First-principles data

YRhIr2B2 in Cmmm | r2SCAN | mean Bader basin volume (Y): 13.7 Å³ | mean Bader basin volume (Rh): 15.8 Å³ | mean Bader basin volume (Ir): 17.8 Å³ | mean Bader basin volume (B): 7.3 Å³
Mg5Ag in P-62m | r2SCAN | mean Bader charge (Mg): 1.18 e | mean Bader charge (Ag): -3.59 e
MgTiZnGa in Pmmm | SCAN+rVV10 | density of states within about 0.2 eV of the Fermi level: 0.431 states/eV per atom | mean Fermi velocity: 4.624 10⁵ m/s
In4N3P in Cm, (001)-plane biaxial strain: +1.6% | PET-MAD-S 1.6 (machine-learned potential) | volume: 18 Å³/atom
LiMgScTeO6 in R3 | HSE06 | calculated band gap: 5.1 eV
CuCoTeO6 in Pc | r2SCAN+U | electrons per atom (filled shells, Cu 3d): 8.9 | band centre from the valence band top (filled shells, Cu 3d): -5.16 eV | electrons per atom (filled shells, Co 3d): 7.0 | band centre from the valence band top (filled shells, Co 3d): -2.73 eV | electrons per atom (filled shells, Te 5s): 0.7 | band centre from the valence band top (filled shells, Te 5s): -10.12 eV
Ca2BiVO6 in Cmc2_1 | HSE06 | volume: 15 Å³/atom
Ca2ZrO4 in Pbam, O vacancy, 4g position, fractional coordinates 0.23, 0.04, 0, growth environment where the defect forms most readily | r2SCAN with HSE06 band edges (remark: further charges may be stable) | formation energy with Fermi level at valence band top (charge +2): -6.03 eV | formation energy with Fermi level at valence band top (charge +1): -2.84 eV | formation energy with Fermi level at valence band top (charge 0): 1.30 eV